Rb3TaSeTe3 [Cm], Cm order with 53% unlike pairs by r²SCAN (remark: doubtful: a label or description may not fit the structure that was computed) => energy relative to the R3m order -1.374 meV/atom